Simulation summary

[GGA-PBEsol] Co1 Cu3 Pt2 (P3m1): cell volume V (Z = 1) = 76.35 Å³
[EAM (force field)] TaCu2Co3Al3 (Amm2) (remark: doubtful: it relaxed to a cell whose proportions differ from the given one's by over 8%): cell volume V = 250.8 Å³, number of formula units Z = 2
[r2SCAN meta-GGA] Ag1 Al3 Ca2 Zn4 (P4̄m2): cell volume V = 195.3 Å³, number of atoms in the cell = 10
[rev-vdW-DF2] Ni3PtO8 (P-3m1): cell volume V (Z = 1) = 124.6 Å³, volume per atom = 10.38 Å³
[GGA-PBEsol] Co3 Ni2 Ru1 Si4 (Fmm2): cell volume V (Z = 8) = 950.0 Å³
[GGA-PBEsol] IrRh2Al3 (P4/mmm): cell volume V = 79.22 Å³, number of formula units Z = 1
[r2SCAN meta-GGA] In1 Sb2 Ti5 (I4/mcm): cell volume V = 595.8 Å³, number of atoms in the cell = 32
[GGA-PBEsol] BeHg3Te4 (P3m1): cell volume V = 250.4 Å³, number of formula units Z = 1, volume per atom = 31.30 Å³
[optB86b-vdW] Ag1 Au1 Cl6 Cs2 (I4/mmm): cell volume V (Z = 2) = 577.0 Å³
[r2SCAN+rVV10] Sr4Zn2Sb2S3 (P-3m1): cell volume V (Z = 1) = 297.8 Å³
[r2SCANh] Bi2 Cu1 Rb3 S5 (P2/c): cell volume V (Z = 2) = 640.2 Å³
[PET-OMATPES (a learned potential that was trained on r2SCAN), at its own relaxed structure and not DFT's] B19 TiPt (Pmma): cell volume V = 61.76 Å³, number of formula units Z = 2